Calculated properties

When NbNi6Al [P4/mmm] is calculated with r²SCAN, the Drude plasma frequency is 2.2 eV, the rms Fermi velocity √⟨v_F²⟩ is 0.38 ×10⁶ m/s, the Fermi-level density of states g(EF) summed over spin is 0.15 per eV per atom, the Eliashberg coupling constant λ is 0.07, the transport EPC parameter is 0.08 and the phonon energy ħω where cumulative λtr(ω) reaches λtr/2 is 22 meV. We ran vdW-DF-cx on NbRu2Zn [Fm-3m] and found that its atomic volume is 14.4 Å^3/atom. We ran HSE on TlCaUCl6 [P-31c] and found that its computed smallest valence-to-conduction band separation at the same k-point is 3.12 eV. When RbK2GdCr2O8 [C2] is calculated with HSE, the computed band-gap energy is 2.31 eV.